GeSiC₂ (space group P6̄m2)
functional: r2SCAN+rVV10
cell volume: 60.15 Å³
number of formula units Z: 1

Ga₃Al₃N₄As₂ (space group Pmm2)
functional: r2SCAN
unit cell volume (12 atoms): 169.7 Å³

TaMo2C2 (space group R-3m)
functional: HSE06
unit-cell volume (hexagonal axes, Z = 3): 176.5 Å³

NiCoF₂Cl₂ (space group Cmmm)
functional: PBEsol
volume of the unit cell: 171.0 Å³
number of formula units Z: 2

BaZnSbP (space group Imm2)
functional: r2SCAN
volume of the conventional unit cell: 423.7 Å³
number of atoms in the cell: 16

In3GaAl2As6 (space group P-4m2)
functional: PBEsol
unit cell volume: 303.9 Å³
number of atoms in the cell: 12

sulphotsumoite (Bi₃Te₂S)
functional: r2SCAN+rVV10
conventional cell volume (Z = 2): 389.2 Å³
volume per atom: 32.43 Å³

Zn3HgSe4 (space group Cm)
functional: HSE06
unit cell volume: 394.6 Å³
number of formula units Z: 2

AlGaAs₂ (space group Pmn2₁)
functional: PBEsol
unit cell volume: 183.9 Å³
number of atoms in the cell: 8
volume per atom: 22.99 Å³

lanthanum lutetium oxide (LaLuO₃) (space group R3̄c)
functional: HSE06
unit cell volume (hexagonal axes, Z = 6): 444.3 Å³

Ca3SnSe4 (space group Pmmm)
functional: MACE-MPA-0 (machine-learned potential)
unit cell volume: 217.2 Å³
number of formula units Z: 1
volume per atom: 27.15 Å³

Sm3BCN4 (space group Imm2)
functional: r2SCAN
cell volume V (18 atoms): 226.1 Å³

MgCdZnO₃ (space group P3m1)
functional: PBEsol
volume of the unit cell (Z = 2): 158.2 Å³
volume per atom: 13.18 Å³

RbCo(SO₄)₂ (space group P1̄)
functional: r2SCAN+U
unit cell volume: 168.1 Å³
number of atoms in the cell: 12

Ca₂Rh₃PdGe₄ (space group P4̄m2)
functional: r2SCAN
volume of the conventional unit cell: 180.0 Å³
number of formula units Z: 1
volume per atom: 18.00 Å³

ZrMo₂Cr (space group P2/m)
functional: PBEsol
unit cell volume: 62.20 Å³
number of formula units Z: 1